Simulation summary

## SrMg2As2 (space group I4/mmm)
HSE06 results
effective mass of electrons: 0.26 m0

## HfPdZn4 (space group P6/mmm)
r2SCAN results
a-axis lattice constant: 4.278 Å
unit-cell parameter c: 5.742 Å
mass per unit volume: 9.969 g/cm³
mean nearest-neighbour distance: 2.595 Å